C1 Cr6 N1 Sb2 (No. 225)
functional: GGA-PBE
formation energy from the elements: 0.0 eV atom⁻¹

gamma-TiAl (P4/mmm)
functional: EAM (force field)
minimum optical phonon frequency ω_min at the Γ point (imaginary modes negative): 272.4 cm-1

Hf2 N3 Nb1 (001) surface (No. 71), 4.7 Å thick film
functional: GGA-PBE
theoretical E_gap: 0.0 eV

YPbH (P-6m2)
functional: r²SCAN
net magnetic moment μ: 0.0 Bohr magnetons per atom

Mg3Pd (Fm-3m)
functional: r²SCAN
formation energy from the elements: -0.4 eV atom⁻¹

Ca2 Mg1 N6 Si3 (No. 1)
functional: GGA-PBE
formation energy from the elements: -1.2 eV atom⁻¹

KAgLa2Se4 (Imma)
functional: r²SCAN
net magnetic moment μ: 0.0 Bohr magnetons per atom

rhombohedral Sb2Se3, ultrathin sheet, 2 layers thick
functional: PBE+D4
energy of cleavage: 0.4 J m-2

As1 Cl3 (No. 19), uniaxially strained by -2% along [001]
functional: r2SCAN+D3(BJ)
longest center-to-vertex distance in the Cl coordination polyhedron: 2.198 angstrom
strain averaged over the two transverse directions: 0.559 %

(HCl)(C6HO2Cl3) (No. 1)
functional: r2SCAN+D4
formation energy from the elements: -0.3 eV atom⁻¹

O6 Rb2 S1 Se1 Zn1 (No. 166)
functional: HSE
theoretical E_gap: 5.5 eV

Hf1 In1 O6 Ta1 (No. 2)
functional: r2SCANh
theoretical E_gap: 4.8 eV